Calculated properties

compound  space group  experimental value  functional  remark  enthalpy of formation [eV/atom]
epsilon-diiron carbide  #162  Fe2C (phase not stated): formation enthalpy 20.6 kJ/mol (298 K)  r²SCAN  -  0.20
ScTaN2  R3m  -  HSE  doubtful: it includes the strain energy of another functional's geometry  -1.69
cubic calcium titanate  #221  CaTiO3 (Pnma): formation enthalpy -397.4 kcal/mol  r²SCAN  -  -3.37
La3TlK4S8  #166  -  r2SCAN+rVV10  -  -1.80
Co3Ge  #225  -  r²SCAN  -  -0.02
ZrTiLiIn  P4mm  -  HSE  doubtful: it includes the strain energy of another functional's geometry  0.05
c-zirconium(IV) nitride  #220  -  r²SCAN  -  -1.74
Hf2CI2  #164  -  r2SCAN+D4  -  -0.96
Mg3Cd2ZnS6  P3m1  -  r2SCAN+D3(BJ)-ATM  -  -1.30
PdRbIO6  #149  -  r²SCAN  -  -0.72
Zr4YN6  #63  -  r2SCAN+rVV10  -  -1.99
Sr3Si2O7  #14  -  r²SCAN  -  -3.28
Ti5PtSb3  P63/mcm  -  r²SCAN  -  -0.66
Sr2Pt4Zn3In  P-4m2  -  r²SCAN  -  -0.76
RbPrS2  R-3m  -  SevenNet-0 (machine-learned potential)  -  -1.83
Pd4Cu3YO12  #204  -  r²SCAN  -  -0.98
Pt4S3O  #121  -  rSCAN  doubtful: it includes the strain energy of another functional's geometry  -0.50
Li2Na2SeTe  #99  -  SevenNet-0 (machine-learned potential)  -  -1.08
GaAlPSb  Pmc21  -  SCAN  doubtful: it includes the strain energy of another functional's geometry  -0.32
SrAuBi  P-6m2  -  PET-OMat-S (machine-learned potential)  -  -0.68
CuRh2Y2  #71  -  r²SCAN  -  -0.68
SrPdCuGe2  I-4m2  -  r²SCAN  -  -0.56
Au2Co4Si7  #12  -  r²SCAN  -  -0.28
AlV  #65  -  RPA@r2SCAN  -  -0.25
C5H5CuN3O6  #15  -  r2SCAN+rVV10  -  -0.43
CaCd4O5  I4/m  -  r²SCAN  -  -1.66
Al2Ti5Sb  #140  -  r²SCAN  -  -0.39
B7C6N7  #160  -  r²SCAN  -  -0.82
Li2HfBr6  P-31m  -  HSE06+D3(BJ)  doubtful: it includes the strain energy of another functional's geometry  -1.84
lithium calcium aluminum fluoride  #163  -  SCAN  -  -3.90
NpRbCl6  #163  -  r2SCAN+rVV10  -  -2.00
CsTlO2  R-3m  -  SevenNet-0 (machine-learned potential)  -  -0.93